r2SCAN shifted to the HSE06 gap run on LiBO2 (P21/c) finished: E_onset (direct absorption, α = 1/μm) = 7.58 eV, computed absorption threshold measured from the band-gap energy = 0.11 eV, E_onset (direct absorption, α = 10/μm) = 8.65 eV, α_direct at λ = 589 nm = 0.00 per μm, photovoltaic efficiency limit of a 0.5 μm film from direct optical transitions = 0.0 %
DFT (r2SCAN) run on TiCo2NiSi2 (Pmn21) finished: computed energy gap = 0.00 eV